Computed values

- Ag2HgGeS3Se [#8]: HSE06 unit cell volume (Z = 2) 386.2 Å³
- TiRuCu2 [#123]: LDA unit cell volume (Z = 1) 49.24 Å³
- Ti5ZnB4N [#47]: r2SCAN unit cell volume 117.2 Å³, number of formula units Z 1
- rock-salt InSe [Fm-3m]: PBE conventional cell volume 207.6 Å³, number of atoms in the cell 8
- Cu3VS3Se [#160]: PBEsol unit cell volume (hexagonal axes) 462.7 Å³, number of atoms in the cell 24
- WMoGe2Si2 [Cm]: PBEsol unit cell volume 169.0 Å³, number of atoms in the cell 12
- Bi2TeSe5 [#164]: r2SCAN+rVV10 volume of the unit cell 2046 Å³, number of atoms in the cell 72
- OsNi5 [#65]: r2SCAN cell volume 132.5 Å³, number of formula units Z 2
- YBeB2 [#55]: r2SCAN volume of the conventional unit cell 205.9 Å³, number of formula units Z 4
- chalcopyrite MgSiAs2: PBEsol volume of the unit cell 374.1 Å³, number of atoms in the cell 16
- Ca2Ni3 [#64]: r2SCAN cell volume V 354.6 Å³, number of atoms in the cell 20
- PtNi2Fe3 [P3m1]: PBEsol cell volume V (6 atoms) 70.68 Å³, volume per atom 11.78 Å³
- BaPtPb3 [I4mm]: r2SCAN unit-cell volume (10 atoms) 300.4 Å³, volume per atom 30.04 Å³
- VTa2Si2 [#127]: MACE-MPA-0 (machine-learned potential) unit cell volume 146.2 Å³, number of formula units Z 2
- Zn2SnSe2S2 [#3]: revTPSS volume of the conventional unit cell (7 atoms) 163.5 Å³
- Mg2NiRh2Sn4 [P-3m1]: r2SCAN unit-cell volume (9 atoms) 182.5 Å³